Simulation summary

With r2SCAN with HSE06 band edges, we obtain for the boron vacancy in orthorhombic MgB₂C₂ [Cmce, #64] (site 8f at 0 0.09 0.22, in the growth that favours it most) (remark: further charges may be stable) an energy of defect formation with the Fermi level at the gap centre of 4.34 eV. With DFT-r2SCAN, we obtain for YPt2In2 [P-3m1] a N(E_F) of 0.27 per eV per atom. Calculations on tetragonal bismuth oxyselenide [I4/mmm, #139] with DFT (LDA) (remark: of the electrons alone, at long wavelengths) yield a refractive index of 3.59 and a birefringence of 0.523. Calculations on hexagonal HgCdSSe [P6₃mc, #186] with DFT-r2SCAN yield a volume of 27.4 A^3/atom. Calculations on rhombohedral Pb₆ZnSTe₆ [R3m, #160] with DFT-HSE06 (remark: doubtful: two programs disagree under PBEsol) yield a cell parameter along the c axis of 78.49 angstrom. Calculations on the 193Ir Mössbauer spectrum of tetragonal Mg₂IrCu [P4/mmm, #123] with DFT-r2SCAN yield an Ir isomer shift relative to Ir metal of -0.26 mm/s. Calculations on Fm-3m Ag(100) on Pnma CaSc2O4(001) with r2SCAN+rVV10 yield a minimum atom–atom distance between film and substrate of 2.20 angstrom and an interface dipole potential step ΔV of 0.84 eV. With HSE06 with spin–orbit coupling, we obtain for hole transport in double perovskite Ca₂InNbO₆ a Seebeck coefficient S at T = 600 K and doping concentration 1e+18 cm⁻³ of 849 μV K⁻¹, a Seebeck coefficient S at T = 600 K and doping concentration 1e+19 cm⁻³ of 651 μV K⁻¹, a Seebeck coefficient S at T = 600 K and doping concentration 1e+20 cm⁻³ of 453 μV K⁻¹ and a Seebeck coefficient S at T = 600 K and doping concentration 1e+21 cm⁻³ of 255 μV K⁻¹. Calculations on Ti3SiGe2 [P63/mmc] with DFT-r2SCAN yield a cell length a of 3.572 angstrom and a cell parameter along the c axis of 18.67 angstrom. Calculations on monoclinic RbGeVTe₃ [P2₁/m, #11] with r2SCAN with spin–orbit coupling yield a m_orb(V) for M ∥ b of -0.010 μ_B. Calculations on orthorhombic CuPtSnS₄ [Imma, #74] with DFT-r2SCAN yield an EFG V_zz (Cu) of 1.13 ×10²¹ V/m², an EFG asymmetry (Cu) of 0.41, a Cu quadrupolar coupling magnitude of 6.03 MHz, a maximum copper nuclear quadrupole resonance (NQR) frequency of 3.10 MHz, an EFG V_zz (Sn) of -5.56 ×10²¹ V/m² and an EFG asymmetry (Sn) of 0.10. Calculations on cubic dicalcium nitride hydride [Fd3̄m, #227] (at 600 K) with DFT-r2SCAN yield a median mean free path of heat carriers of 26 nm, a κ-weighted median phonon speed of 3.8 km/s and a thermal-conductivity-weighted median phonon lifetime of 5.3 ps.